Calculated properties

Within r2SCAN+rVV10, Mg2Ti(CN2)N2 (I-4m2) is found to have a cell volume per atom of 12.8 Å³/atom. PaCu$_2$Rb$_2$Te$_4$ (No. 12) was studied in HSE06 hybrid DFT, where its computed direct band gap equals 1.11 eV. Within r2SCAN+U, NiCuTeO$_6$ (No. 102) is found to have a modulus of the Cu atomic spin moment with SO coupling of 0.93 Bohr magnetons and a modulus of the Ni atomic spin moment with SO coupling of 1.14 Bohr magnetons. Within r2SCAN meta-GGA, CeCrS3 (Pnma) is found to have a computed direct band gap of 0.27 eV. antiperovskite CuCo$_3$N was studied in HSE06 hybrid DFT, where its bulk modulus K equals 197 GPa. Cu$_4$Ba$_3$P$_4$ (No. 164) was studied in r2SCAN meta-GGA, where its interband imaginary permittivity ε″ at 0.5 eV equals 25, its interband imaginary permittivity ε″ at 0.75 eV equals 7.4, its interband imaginary permittivity ε″ at 1 eV equals 8.3, its interband imaginary permittivity ε″ at 1.25 eV equals 8.9, its interband imaginary permittivity ε″ at 1.5 eV equals 14 and its interband imaginary permittivity ε″ at 2 eV equals 7.6. Holes in CaMg2Sb2 (P-3m1) was studied in r2SCAN with spin–orbit coupling (remark: The undoped crystal's own electrons and holes change the coefficient by 10 μV/K or more up to 10¹⁸ per cm³ at 900 K, and the second set's often at heavier doping and lower temperature too. Those values hang on the gap, and on giving electrons and holes the same relaxation time. r2SCAN usually makes a gap too narrow. HSE06 gives these bands a gap of 1.14 eV), where its Seebeck coefficient S at T = 900 K and doping concentration 1e+18 cm⁻³ equals 523 μV K⁻¹, its Seebeck coefficient S at T = 900 K and doping concentration 1e+19 cm⁻³ equals 364 μV K⁻¹, its Seebeck coefficient S at T = 900 K and doping concentration 1e+20 cm⁻³ equals 190 μV K⁻¹ and its Seebeck coefficient S at T = 900 K and doping concentration 1e+21 cm⁻³ equals 73 μV K⁻¹. WTeSe on MoTeS was studied in HSE06 with r2SCAN's spin-orbit shift, where its computed band gap E$_g$ of MoTeS equals 1.49 eV and its computed band gap E$_g$ of WTeSe equals 1.49 eV.